Computed values

Compound & Space group & Functional & Remark & Result \\
\hline
Na2YUTe4 & P2/m & r2SCAN+rVV10 & - & heat of formation -1.36 eV per atom \\
EuSbO$_{2}$I & Cmcm, no. 63 & r2SCAN & - & depth of the opposite-spin VBM below the overall VBM 2.68 eV; fully spin-polarised energy range at the bottom of the conduction band 0.09 eV \\
Ag$_{2}$HgSiOTe$_{3}$ & Cm, no. 8 & r2SCAN & - & lowest zone-centre optic mode frequency (negative when imaginary) 15.61 cm-1 \\
Er$_{3}$CuSnS$_{7}$ & P6$_{3}$, no. 173 & r2SCAN & 4f levels left out & energy above hull (E$_{hull}$) 31 meV/atom; calculated density 6.02 g/cc; ΔH$_{f}$ (incl. SOC) -1.639 eV per atom \\